Simulation summary

| Formula | Functional | Gate effective work function [eV] |
|---|---|---|
| MoC/HfO2 (2.5 nm)/SiO2 (0.7 nm) with 2 Al in the cap plane | PBEsol interface line-up with HSE06 oxide band edges | 3.49 |